Calculated properties

Formula, Space group, Functional, Result
AsTe2, No. 62, r2SCAN+rVV10, mean As Bader volume 22.6 Å^3; mean Te Bader volume 32.4 Å^3
NaPbRhF6, P42nm, r2SCAN, mean Na Bader volume 8.7 Å^3; mean Pb Bader volume 22.3 Å^3; mean Rh Bader volume 12.2 Å^3; mean F Bader volume 16.1 Å^3
VFeIr2, P4/mmm, r2SCAN, mean V Bader volume 8.8 Å^3; mean Fe Bader volume 10.0 Å^3; mean Ir Bader volume 17.3 Å^3
Ba2PtAs3, No. 69, r2SCAN+rVV10, mean Ba Bader volume 26.7 Å^3; mean Pt Bader volume 27.9 Å^3; mean As Bader volume 27.1 Å^3
C16H26Cl2N2O16, No. 2, r2SCAN+rVV10, mean C Bader volume 8.5 Å^3; mean H Bader volume 4.3 Å^3; mean O Bader volume 16.4 Å^3; mean N Bader volume 8.8 Å^3; mean Cl Bader volume 5.5 Å^3
Y2Ag3, Fdd2, r2SCAN, mean Y Bader volume 17.6 Å^3; mean Ag Bader volume 26.5 Å^3
Ba2RhZn, No. 11, r2SCAN, mean Ba Bader volume 33.8 Å^3; mean Rh Bader volume 35.5 Å^3; mean Zn Bader volume 29.2 Å^3
Ba3Mn2S7, No. 139, r2SCAN, mean Ba Bader volume 25.7 Å^3; mean Mn Bader volume 9.6 Å^3; mean S Bader volume 26.8 Å^3